Calculated properties

Zr$_{3}$MnAl$_{3}$Ge$_{2}$ [P$\bar{6}$2m, hexagonal] by DFT-r2SCAN → energy above the convex hull 70 meV/atom, cohesive energy of the solid 4.91 eV/atom, Fermi-level density of states 0.40 per eV per atom, Sommerfeld constant without mass enhancement 8.46 mJ/(mol K²), crystal density 5.96 g/cc
Y12Pd6Sn [Im-3] by DFT-r2SCAN → energy above the convex hull 22 meV/atom, cohesive energy of the solid 4.76 eV/atom, Fermi-level density of states 0.66 per eV per atom, Sommerfeld constant without mass enhancement 29.6 mJ/(mol K²), crystal density 6.10 g/cc, SOC-corrected formation energy -0.689 eV/atom
TiZrVTe$_{6}$ [Cm, monoclinic], +0.8% isotropic strain within the (001) plane by PBEsol+DMFT → electronic specific heat coefficient 53.352 mJ/(mol K²)
ZrMoZn$_{4}$ [F$\bar{4}$3m, cubic] by PBEsol+DMFT → electronic specific heat coefficient 5.880 mJ/(mol K²)
BaAuIn$_{2}$Al [I4mm, tetragonal] by DFT-r2SCAN → energy above the convex hull 45 meV/atom, cohesive energy of the solid 3.34 eV/atom, Fermi-level density of states 0.42 per eV per atom, Sommerfeld constant without mass enhancement 5.00 mJ/(mol K²), crystal density 7.53 g/cc, SOC-corrected formation energy -0.582 eV/atom
Nb$_{4}$SiSe$_{8}$ [R3m, rhombohedral] by DFT-r2SCAN → S$_{vib}$(50 K) 38 J/(mol K), S$_{vib}$(100 K) 133 J/(mol K), S$_{vib}$(200 K) 298 J/(mol K), S$_{vib}$(298 K) 413 J/(mol K), S$_{vib}$(600 K) 630 J/(mol K), S$_{vib}$(1000 K) 794 J/(mol K)
GaAl$_{2}$Sb$_{3}$ [C222$_{1}$, orthorhombic] by PET-OMAD-S (machine-learned potential) → lowest Γ-point phonon frequency excluding acoustic modes (imaginary reported as negative) 55.97 cm-1, average linear thermal expansion coefficient at 300 K 4.432 ×10⁻⁶ K⁻¹, mean Gruneisen parameter ⟨γ⟩ (300 K) 0.494, isobaric heat capacity at 300 K 138.90 J/(mol K), entropy S at T = 298.15 K 208.32 J/(mol K)
V$_{4}$Fe$_{5}$Ga [P4/mmm, tetragonal] by PBEsol+DMFT → electronic specific heat coefficient 82.79 mJ/(mol K²)
SrCaCuAl [R3m] by r²SCAN+rVV10 → energy above the convex hull 80 meV/atom, cohesive energy of the solid 3.14 eV/atom, Fermi-level density of states 0.74 per eV per atom, Sommerfeld constant without mass enhancement 6.96 mJ/(mol K²), crystal density 2.91 g/cc
WRuIr$_{6}$ [P4/mmm, tetragonal] by DFT-r2SCAN → energy above the convex hull 54 meV/atom, cohesive energy of the solid 7.28 eV/atom, Fermi-level density of states 0.82 per eV per atom, Sommerfeld constant without mass enhancement 15.52 mJ/(mol K²), crystal density 20.93 g/cc, SOC-corrected formation energy -0.151 eV/atom
La$_{5}$Pd$_{2}$Ge$_{2}$ [Cmce, orthorhombic] by DFT-r2SCAN → energy above the convex hull 95 meV/atom, cohesive energy of the solid 4.74 eV/atom, Fermi-level density of states 0.87 per eV per atom, Sommerfeld constant without mass enhancement 18.45 mJ/(mol K²), crystal density 6.98 g/cc
amorphous Cu56B22P22 by DFT-r2SCAN (remark: a learned potential made the glass) → DOS(E$_{F}$) 0.25 per eV per atom, noninteracting Sommerfeld coefficient 0.72 ×10⁻⁴ k_B/K per atom
FeCuSb$_{6}$ [C2/m, monoclinic] by DFT-r2SCAN → energy above the convex hull 64 meV/atom, cohesive energy of the solid 2.91 eV/atom, Fermi-level density of states 0.34 per eV per atom, Sommerfeld constant without mass enhancement 6.40 mJ/(mol K²), crystal density 7.19 g/cc, SOC-corrected formation energy 0.067 eV/atom
Y6As3P2Te [C2/m] by DFT-r2SCAN → energy above the convex hull 22 meV/atom, cohesive energy of the solid 5.35 eV/atom, Fermi-level density of states 0.17 per eV per atom, Sommerfeld constant without mass enhancement 4.8 mJ/(mol K²), crystal density 5.29 g/cc, SOC-corrected formation energy -1.813 eV/atom
LiCo2Ge [I4/mmm] by PBEsol+DMFT → electronic specific heat coefficient 5.696 mJ/(mol K²)
Sn(SeO$_{3}$)$_{2}$ [Pa$\bar{3}$, cubic] by DFT-r2SCAN → S$_{vib}$(50 K) 21.6 J/(mol K), S$_{vib}$(100 K) 61.2 J/(mol K), S$_{vib}$(200 K) 135.0 J/(mol K), S$_{vib}$(298 K) 195.3 J/(mol K), S$_{vib}$(600 K) 326.7 J/(mol K), S$_{vib}$(1000 K) 434.7 J/(mol K)